First-principles data

AlMnIr2 (No. 123)
functional: r2SCAN meta-GGA
elastic constant (C11): 344 GPa
elastic constant (C12): 159 GPa
elastic constant (C13): 192 GPa
elastic constant (C33): 305 GPa
elastic constant (C44): 153 GPa
elastic constant (C66): 148 GPa

PbHgP14 (No. 62)
functional: r2SCAN + spin-orbit coupling
valence spin splitting: 0.00 meV
valence spin splitting coefficient α: 0.00 eV Å
conduction spin splitting: 0.00 meV
conduction spin splitting coefficient α: 0.00 eV Å

Ba2GeO4 (Pnma)
functional: r2SCAN meta-GGA
r2SCAN gap without the coupling: 3.50 eV

TiNaCsO3 (No. 63), aluminum dopant on a titanium site
functional: r2SCAN with HSE06 band edges
transition level below conduction band (+1/0): 4.40 eV
transition level above valence band (0/-1): 1.65 eV
transition level below conduction band (0/-1): 3.51 eV

Kr (No. 225), at a pressure of 2 GPa
functional: rVV10
electron effective mass: 0.37 m_e
measured: Kr (solid, Fm-3m) at ambient pressure: electron mass 0.5 m_e (from Wannier series of methyl iodide impurity, impurity absorption spectra)

CoCr2 (No. 227), (111) in-plane biaxial strain of -0.5%
functional: HSE06 hybrid DFT
energy relative to the unstrained cell: 0.941 meV/atom
mean in-plane stress, positive in tension: -2.683 GPa

Ca3YAu4Li4 (Cm)
functional: r2SCAN+SOC
volume: 21.3 Å³/atom

Sc4MgSe5 (No. 87)
functional: r2SCAN meta-GGA
unscreened plasma energy of free electrons: 4.00 eV
least unscreened plasma energy over polarisations: 3.46 eV
lowest plasmon: 2.22 eV
width of clear window above plasmon: 1.06 eV
plasmonic quality −ε1/ε2 at 633 nm: 1.1
sunlight absorbed by an opaque piece: 46 %